{"formula": "plutonium trifluoride (PuF3)", "sg": "No. 176", "xc": "r²SCAN", "largest local spin magnetic moment μ_spin [Bohr magnetons]": 4.981}